Calculated properties

r2SCAN gives a neutral vacant Mn site in monoclinic La2MnZrS6 [P21/c] (Mn-rich limit) a formation energy before relaxation of 3.79 eV and a Δμ_tot of 5 Bohr magnetons.

r2SCAN gives a neutral vacant Al site in cubic Mn2Al3 [P4132] (Al-rich limit) a formation energy before relaxation of 1.48 eV and a Δμ_tot of 0.0 Bohr magnetons.

r2SCAN gives a neutral vacant O site in monoclinic Ca2B6O11 [P21/c] (Wyckoff position 4e at (0.4, 0.12, 0.1), O-rich limit) a formation energy before relaxation of 6.98 eV and a Δμ_tot of 0.0 Bohr magnetons.

r2SCAN predicts that a neutral O vacancy in BaAgP3O9 [P212121] (site 4a at 0.16 0.06 0.18, O-rich) has a formation energy before relaxation of 4.48 eV and a Δμ_tot of 0.0 Bohr magnetons.

r2SCAN predicts that a neutral vacant O site in Ruddlesden-Popper Sr2IrO4 (16f site at (0.2, 0.45, 0.12), O-rich conditions) has a formation energy before relaxation of 3.87 eV and a Δμ_tot of 0.2 Bohr magnetons.

r2SCAN gives a neutral vacant Bi site in cubic Bi2(CO3)3 [I213] (Bi-rich limit) a formation energy before relaxation of 9.33 eV and a Δμ_tot of 1 Bohr magnetons.

r2SCAN predicts that a neutral Rh vacancy in CoFeRh4S8 [F-43m] (Rh-rich) has a formation energy before relaxation of 2.91 eV.

r2SCAN gives a neutral Si vacancy in GeSi7 [P-43m] (site 4e at 0.25 0.25 0.25, Si-rich) a formation energy before relaxation of 3.95 eV and a Δμ_tot of 0.0 Bohr magnetons.

r2SCAN gives a neutral vacant Ti site in cubic Mg3TiNi2 [Fd-3m] (Ti-rich limit) a formation energy before relaxation of 3.10 eV.

r2SCAN gives a neutral S vacancy in Cu2InBS4 [I-4] (S-rich) a formation energy before relaxation of 3.95 eV and a Δμ_tot of 0.0 Bohr magnetons.

r2SCAN gives a neutral vacant Te site in tetragonal BaCuTeF [P4/nmm] (Te-rich limit) a formation energy before relaxation of 3.78 eV and a Δμ_tot of 0.0 Bohr magnetons.

r2SCAN predicts that a neutral vacant Nd site in tetragonal NdRhIn5 [P4/mmm] (Nd-rich limit) has a formation energy before relaxation of 3.05 eV and a change in total magnetization ΔM (4f moments not counted) of 0.0 Bohr magnetons.

r2SCAN gives a neutral Zn vacancy in B2 MnZn [Pm-3m] (Zn-rich) a formation energy before relaxation of 1.33 eV and a Δμ_tot of 0.0 Bohr magnetons.

r2SCAN gives a neutral vacant La site in orthorhombic BaLaGaO4 [P212121] (La-rich limit) a formation energy before relaxation of 15.60 eV.

r2SCAN gives a neutral vacant Fe site in tetragonal FeCoAl2 [P4/mmm] (Fe-rich limit) a formation energy before relaxation of 0.92 eV.

r2SCAN gives a neutral vacant In site in perovskite BiInO3 [Pna21] (In-rich limit) a formation energy before relaxation of 9.54 eV.

r²SCAN+rVV10 predicts that a neutral vacant Sb site in monoclinic Sb2AsS2 [C2/m] (4i site at (0.05, 0, 0.33), Sb-rich conditions) (remark: ends as S on Sb's site beside a vacancy of S) has a formation energy before relaxation of 2.64 eV.

r2SCAN gives a neutral vacant Se site in orthorhombic HfTi3Se [Pnma] (Se-rich limit) a formation energy before relaxation of 4.51 eV and a Δμ_tot of 3 Bohr magnetons.

r2SCAN predicts that a neutral vacant Rh site in orthorhombic RhSn2 [Cmce] (Rh-rich limit) has a formation energy before relaxation of 1.78 eV and a Δμ_tot of 0.0 Bohr magnetons.

r2SCAN predicts that a neutral vacant La site in orthorhombic LaCoGe2 [Cmcm] (La-rich limit) has a formation energy before relaxation of 4.95 eV and a Δμ_tot of 0.2 Bohr magnetons.

r2SCAN gives a neutral vacant La site in hexagonal LaNiIn [P-62m] (La-rich limit) a formation energy before relaxation of 3.69 eV and a Δμ_tot of 0.0 Bohr magnetons.

r2SCAN gives a neutral vacant As site in tetragonal BaMnAsF [P4/nmm] (As-rich limit) a formation energy before relaxation of 4.09 eV and a Δμ_tot of 1 Bohr magnetons.

r2SCAN gives a neutral vacant N site in wurtzite-derived Mg2PN3 (Wyckoff 4a, (x, y, z) = (0, 0.39, 0.12), N-rich chemical potentials) a formation energy before relaxation of 4.73 eV and a Δμ_tot of 1 Bohr magnetons.

r2SCAN gives a neutral vacant Pt site in monoclinic Sr2Pt2In [C2/c] (Pt-rich limit) a formation energy before relaxation of 2.19 eV and a Δμ_tot of 0.0 Bohr magnetons.

r2SCAN gives a neutral vacant Pd site in orthorhombic LaPd2Ga [Pnma] (Pd-rich limit) a formation energy before relaxation of 1.82 eV and a Δμ_tot of 0.0 Bohr magnetons.

r2SCAN gives a neutral Mn vacancy in ZrMnSi2 [Immm] (site 4g at 0 0.25 0, Mn-rich) a formation energy before relaxation of 2.18 eV and a Δμ_tot of 3.3 Bohr magnetons.

r²SCAN+rVV10 gives a neutral Ir vacancy in IrBi2 [P21/c] (Ir-rich) a formation energy before relaxation of 1.53 eV and a Δμ_tot of 0.0 Bohr magnetons.

r2SCAN predicts that a neutral vacant W site in D019 WCo3 [P63/mmc] (W-rich limit) has a formation energy before relaxation of 3.44 eV and a Δμ_tot of 3.6 Bohr magnetons.

r²SCAN+rVV10 predicts that a neutral vacant Mo site in hexagonal WMo3Se8 [P-6m2] (Wyckoff position 1b (0, 0, 0.5), in the Mo-rich limit) has a formation energy before relaxation of 6.13 eV.

r²SCAN+U predicts that a neutral vacant Cr site in tetragonal SrCrO3 [P4/mmm] (Cr-rich limit) (remark: Another defect let the crystal relax to a form that is 9 meV per atom lower, so the crystal may be unstable, though in a metal so small a gain may come from the sampling of k-points) has a formation energy before relaxation of 9.95 eV.

r2SCAN predicts that a neutral vacant Cu site in triclinic CuWO4 (Cu-rich limit) has a formation energy before relaxation of 4.71 eV and a Δμ_tot of 2.9 Bohr magnetons.

r2SCAN gives a neutral vacant Au site in orthorhombic BaAu3In3 [Pmmn] (Wyckoff position 4e at (0.25, 0.03, 0.91), Au-rich limit) a formation energy before relaxation of 1.06 eV.